DFT results

Compound  Symmetry  Method  Remark  Result
alpha-gallium oxide  -  DFT-PBEsol  -  cell volume (hexagonal axes) 291.8 Å³; number of formula units Z 6
Rb2SiF6 (rubidium hexafluorosilicate)  Fm-3m  DFT-r2SCAN  -  cell volume (36 atoms) 594.4 Å³; volume per atom 16.51 Å³
uranium cobalt phosphide (UCoP2)  P4/nmm  MACE-MPA-0 (machine-learned potential)  -  volume of the conventional unit cell (Z = 2) 126.3 Å³
rubidium silver telluride (RbAg2Te2)  P2_1/m  r2SCAN+rVV10  -  unit cell volume 285.0 Å³; number of atoms in the cell 10
CaCl2 (calcium chloride)  Fm-3m  DFT (LDA)  -  unit cell volume 276.8 Å³; number of atoms in the cell 12; volume per atom 23.07 Å³
intermetallic YGa2  Cmcm  DFT-HSE06  -  volume of the unit cell (12 atoms) 257.1 Å³
La4Mg2N4S  P-3m1  r2SCAN+rVV10  -  unit cell volume 193.8 Å³; number of formula units Z 1
Zr2Rh4NiIr  Cmmm  DFT-r2SCAN  -  conventional cell volume (Z = 2) 238.9 Å³
magnesium gold fluoride (MgAu2F8)  I422  PET-MAD-S 1.6 (machine-learned potential)  -  volume of the unit cell 293.6 Å³; number of formula units Z 2
intermetallic LaScAu4  P4/mmm  DFT-r2SCAN  -  unit cell volume 125.9 Å³; number of formula units Z 1; volume per atom 20.98 Å³
barium strontium zirconium oxide (BaSrZrO4)  Aem2  DFT-r2SCAN  -  unit cell volume (28 atoms) 454.2 Å³
magnesium zinc aluminum oxide (MgZnAl4O8)  Cm  SevenNet-l3i5 (machine-learned potential)  -  cell volume V 281.3 Å³; number of formula units Z 2
K2CaHgSbAs  Pmc21  r2SCAN+rVV10  -  volume of the conventional unit cell (Z = 2) 345.4 Å³
zinc silicate-II  -  DFT-r2SCAN  -  conventional cell volume (28 atoms) 316.7 Å³
gold silicide (Au4Si)  I-42m  DFT-HSE06  -  cell volume (10 atoms) 180.4 Å³
AgIO3  Pca21  LAK  -  unit-cell volume 663.2 Å³; number of atoms in the cell 40
sodium tungsten technetium oxide (Na2WTcO6)  C2/m  r2SCAN+U  -  unit cell volume 225.6 Å³; number of atoms in the cell 20; volume per atom 11.28 Å³
hcp Ni  P63/mmc  DFT-PBEsol  -  volume of the unit cell (2 atoms) 20.82 Å³; volume per atom 10.41 Å³
Ba2SSe  R-3m  DFT-PBEsol  -  volume of the unit cell (hexagonal axes) 402.4 Å³; number of formula units Z 3
intermetallic BaMgCu  P4/nmm  DFT-PBEsol  -  volume of the unit cell 170.0 Å³; number of formula units Z 2
intermetallic MoRh3Co2  P-6m2  DFT-PBEsol  -  unit cell volume 77.88 Å³; number of formula units Z 1
Al5As2P3  R3m  DFT-PBEsol  -  unit cell volume (hexagonal axes) 641.5 Å³; number of formula units Z 3
BaPbZrNbO6  P4mm  DFT-PBE  -  conventional cell volume 144.0 Å³; number of formula units Z 1
Hf5As4  P63/mcm  DFT-r2SCAN  -  conventional cell volume (Z = 2) 328.5 Å³; volume per atom 18.25 Å³
AgScSeS  R3m  DFT-HSE06  -  unit cell volume (hexagonal axes, Z = 3) 249.7 Å³; volume per atom 20.81 Å³
BaSrHf2O6  I4/mmm  DFT-PBE  -  unit cell volume 292.3 Å³; number of atoms in the cell 20
titanium gallium boride (Ti3GaB)  Cmcm  HSE12  -  unit cell volume (20 atoms) 292.3 Å³
InGaS2  Cm  rev-vdW-DF2  doubtful: it relaxed to a cell whose proportions differ from the given one's by over 8%  cell volume V 177.5 Å³; number of formula units Z 2
intermetallic TiCoCuAl  P4mm  DFT-PBE  -  volume of the unit cell 52.65 Å³; number of formula units Z 1
tungsten molybdenum selenide (WMoSe4)  Pmma  HSE06+D3  -  unit cell volume (12 atoms) 230.2 Å³
Ga2Al2C3  R-3m  DFT-PBE  -  unit cell volume (hexagonal axes, 21 atoms) 256.8 Å³
Ag6CS  P-6m2  PET-OMAD-S (machine-learned potential)  -  conventional cell volume 130.0 Å³; number of atoms in the cell 8; volume per atom 16.25 Å³